{"formula": "Ag₃NbI₂F₆", "sg": "C2/m", "xc": "r2SCAN with spin–orbit coupling", "energy separation of the spin-split valence bands [meV]": 0.00, "valence-band spin-splitting coefficient α [eV Å]": 0.00, "energy separation of the spin-split conduction bands [meV]": 0.00, "conduction-band spin-splitting constant α [eV Å]": 0.00}
{"formula": "CaAg₂Al₃", "sg": "P6/mmm", "xc": "r²SCAN", "ε2 at 0.5 eV excluding the intraband (Drude) term": 40, "ε2 at 0.75 eV excluding the intraband (Drude) term": 15, "ε2 at 1 eV excluding the intraband (Drude) term": 16, "ε2 at 1.25 eV excluding the intraband (Drude) term": 27, "ε2 at 1.5 eV excluding the intraband (Drude) term": 35, "ε2 at 2 eV excluding the intraband (Drude) term": 18}
{"formula": "Cs₂TlF₆", "sg": "Fm3̄m", "xc": "r²SCAN", "formation energy per atom [eV/atom]": -2.2}
{"formula": "Y2NiZn", "sg": "P4/mmm", "xc": "PBEsol", "lowest q = 0 optical phonon frequency ν_opt (minus sign if imaginary) [1/cm]": 95.27}